RbLi2ScSb2 (space group P-3m1)
functional: LDA
computed direct gap Eg,dir: 0.473 eV

plumboselite (Pb3O2(SeO3)) (space group Cmc21)
functional: HSE06
optical permittivity ε_opt: 4.79
refractive index n: 2.19
birefringence: 0.068
R (below Eg): 0.139
electronic polarizability αe: 21.4 Å³ per formula unit

P6/mmm MgB2(10-10) on I-42d AgInS2(101)
functional: r²SCAN+rVV10
remark: this method failed a lab check: work of separation
W_sep: 1.47 J/m2

YOsGeSi (space group P21/m)
functional: r2SCAN
cell volume per atom: 18.5 Å³ per atom